First-principles data

We ran DFT (r2SCAN) on tetragonal Ir3RhSr2As4 (space group P-4m2, #115) and found that its ρ_calc is 10.2 g cm⁻³.
When tetragonal MoZnSr2O6 is calculated with DFT (r2SCAN), the ρ_calc is 5.79 g cm⁻³.
We ran DFT (r2SCAN) on orthorhombic Fe3Ru3TiHf2Ge3 (space group Imm2, #44) and found that its ρ_calc is 11.02 g cm⁻³, its mean nearest-neighbour (NN) spacing is 2.579 angstrom, its unit-cell edge length a is 4.264 angstrom, its lattice constant b is 12.80 angstrom, its cell length c is 6.038 angstrom and its Ti–neighbour distance averaged over the 8 closest atoms is 2.573 angstrom.
When rhombohedral cadmium tin nitride (space group R-3m, #166) is calculated with r²SCAN+rVV10, the ρ_calc is 8.52 g cm⁻³, the formation energy with respect to competing phases is 167 meV per atom and the cohesive energy is 3.43 eV atom⁻¹.
When glassy 45.7HfO2·40ZrO2·14.3Al2O3 is calculated with r²SCAN+rVV10 (remark: a learned potential made the glass), the density d is 6.69 g cm⁻³.
We ran DFT (r2SCAN) on cubic Co2CrNb (space group F-43m, #216) and found that its ρ_calc is 8.36 g cm⁻³, its formation energy with respect to competing phases is 241 meV per atom, its cohesive energy is 4.67 eV atom⁻¹ and its DOS(EF) is 0.58 per eV per atom.
When tetragonal AlNaTe2 (space group I4/mcm, #140) is calculated with r²SCAN+rVV10, the ρ_calc is 4.41 g cm⁻³, the formation energy with respect to competing phases is -4 meV per atom and the cohesive energy is 3.27 eV atom⁻¹.
We ran DFT (r2SCAN) on hexagonal Sn3Zr5B (space group P63/mcm, #193) and found that its ρ_calc is 7.40 g cm⁻³, its formation energy with respect to competing phases is -32 meV per atom, its cohesive energy is 5.68 eV atom⁻¹ and its DOS(EF) is 0.54 per eV per atom.
When tetragonal tantalum monoarsenide (space group I41md, #109) is calculated with r²SCAN+rVV10, the ρ_calc is 12.35 g cm⁻³, the cohesive energy is 6.36 eV atom⁻¹ and the DOS(EF) is 0.044 per eV per atom.
We ran DFT (r2SCAN) on CaCu5-type Co5Y and found that its ρ_calc is 7.71 g cm⁻³, its formation energy with respect to competing phases is 24 meV per atom and its cohesive energy is 4.70 eV atom⁻¹. When it is measured, the density is 7.6 g/cm³ (X-ray density).
We ran r²SCAN+rVV10 on cubic MgNaSb (space group F-43m, #216) and found that its ρ_calc is 3.40 g cm⁻³, its formation energy with respect to competing phases is 68 meV per atom and its cohesive energy is 2.49 eV atom⁻¹.
When orthorhombic Ru2W (space group Pnma, #62) is calculated with DFT (r2SCAN), the ρ_calc is 14.95 g cm⁻³, the cohesive energy is 6.83 eV atom⁻¹ and the DOS(EF) is 1.104 per eV per atom.
When Ta13W6Tl (space group P4/nmm) is calculated with r²SCAN+rVV10, the ρ_calc is 17.27 g cm⁻³, the formation energy with respect to competing phases is 52 meV per atom, the cohesive energy is 8.08 eV atom⁻¹ and the DOS(EF) is 0.84 per eV per atom.
When monoclinic UZnCaO5 (space group P21/m, #11) is calculated with DFT (r2SCAN), the ρ_calc is 7.05 g cm⁻³, the formation energy with respect to competing phases is 52 meV per atom and the cohesive energy is 5.87 eV atom⁻¹.
We ran a learned potential on glassy 60.3SiO2·33.9MgO·5.8Sc2O3 and found that its volumetric mass density is 2.625 g cm⁻³, its number density (ρN) is 75.809 atoms/nm³ and its mean coordination of the cations is 4.419.
We ran r²SCAN+rVV10 on cubic perovskite MoNaO3 and found that its ρ_calc is 4.83 g cm⁻³, its formation energy with respect to competing phases is 6 meV per atom, its cohesive energy is 5.36 eV atom⁻¹ and its DOS(EF) is 0.21 per eV per atom.
We ran DFT (r2SCAN) on non-crystalline Co62B14P24 (remark: a learned potential made the glass) and found that its volumetric mass density is 7.371 g cm⁻³, its average coordination number is 10.69, its average bond length is 2.371 angstrom and its ΔE_form is -0.175 eV atom⁻¹.
We ran r²SCAN+rVV10 on LaNi2Au3Sb4 (space group R-3m) and found that its ρ_calc is 9.68 g cm⁻³, its formation energy with respect to competing phases is 262 meV per atom, its cohesive energy is 3.88 eV atom⁻¹ and its DOS(EF) is 0.53 per eV per atom.
When amorphous Ge31Sb23Se25Te21 is calculated with r²SCAN+rVV10 (remark: a learned potential made the glass), the volumetric mass density is 5.394 g cm⁻³, the E-modulus is 28.625 GPa, the average coordination number is 2.963, the average bond length is 2.658 angstrom and the ΔE_form is -0.026 eV atom⁻¹.
When Pd3Tl2P (space group Cmcm) is calculated with DFT (r2SCAN), the ρ_calc is 11.16 g cm⁻³, the formation energy with respect to competing phases is 11 meV per atom, the cohesive energy is 3.65 eV atom⁻¹ and the DOS(EF) is 0.43 per eV per atom.
We ran r²SCAN+rVV10 on glassy (SnO2)0.824(In2O3)0.141(Ga2O3)0.035 (remark: a learned potential made the glass) and found that its volumetric mass density is 6.586 g cm⁻³, its E-modulus is 123.407 GPa, its average cation coordination is 5.754, its average bond length is 2.078 angstrom and its ΔE_form is -1.770 eV atom⁻¹.
We ran DFT (r2SCAN) on 15R-carborundum and found that its ρ_calc is 3.22 g cm⁻³, its formation energy with respect to competing phases is -297 meV per atom and its cohesive energy is 6.44 eV atom⁻¹. Experiment gives it a density of 3.21 g/cm³ (15R). Experiment gives SiC (zinc blende, F-43m) a cohesive energy of 1185 kJ/mol.
When glassy 53.8La2O3·46.2ZrO2 is calculated with r²SCAN+rVV10 (remark: a learned potential made the glass), the volumetric mass density is 6.004 g cm⁻³, the E-modulus is 86.9 GPa, the average cation coordination is 6.52, the average bond length is 2.377 angstrom and the ΔE_form is -3.70 eV atom⁻¹.
We ran DFT (r2SCAN) on amorphous Fe65Ni19B16 (remark: a learned potential made the glass) and found that its density d is 7.64 g cm⁻³.
When non-crystalline Fe74Zr17C9 is calculated with DFT (r2SCAN) (remark: a learned potential made the glass), the volumetric mass density is 7.264 g cm⁻³ and the ΔE_form is 0.072 eV atom⁻¹.
We ran r²SCAN+rVV10 on glassy (HfO2)0.77(TiO2)0.12(SiO2)0.11 (remark: a learned potential made the glass) and found that its density d is 8.02 g cm⁻³.
We ran DFT (r2SCAN) on amorphous Co58B24Si18 (remark: a learned potential made the glass) and found that its density d is 7.28 g cm⁻³.
We ran hybrid DFT (HSE06) on HfNb3S6 (space group R-3) and found that its ρ_calc is 5.101 g cm⁻³, its mean nearest-neighbour (NN) spacing is 2.436 angstrom, its unit-cell edge length a is 9.269 angstrom, its cell length c is 17.05 angstrom and its average distance from the S site to its first coordination shell is 2.519 angstrom.
We ran DFT (r2SCAN) on monoclinic IrHfAg2O5 (space group C2/m, #12) and found that its ρ_calc is 9.48 g cm⁻³, its formation energy with respect to competing phases is 61 meV per atom, its cohesive energy is 5.29 eV atom⁻¹ and its DOS(EF) is 0.18 per eV per atom.
We ran DFT (r2SCAN) on Cu2GeTe3 (space group Cc) and found that its ρ_calc is 6.015 g cm⁻³, its mean nearest-neighbour (NN) spacing is 2.564 angstrom, its unit-cell edge length a is 7.312 angstrom, its lattice constant b is 12.69 angstrom, its cell length c is 7.349 angstrom and its angle between the a and c axes of the conventional cell is 109.4 degrees. In the lab, Cu2GeTe3 (phase not stated) shows a density of 5.92 g/cm³.
We ran DFT (r2SCAN) on hexagonal WTa4N5 (space group P-6m2, #187) and found that its ρ_calc is 15.24 g cm⁻³, its mean nearest-neighbour (NN) spacing is 2.211 angstrom, its unit-cell edge length a is 2.927 angstrom, its cell length c is 14.35 angstrom and its mean bond length between the W site and its 6 nearest neighbours is 2.192 angstrom.
We ran DFT (r2SCAN) on trigonal Zr3Si5C8 (space group P3m1, #156) and found that its ρ_calc is 4.211 g cm⁻³, its mean nearest-neighbour (NN) spacing is 1.937 angstrom, its unit-cell edge length a is 3.272 angstrom, its cell length c is 21.70 angstrom and its mean bond length between the Zr site and its 4 nearest neighbours is 2.134 angstrom.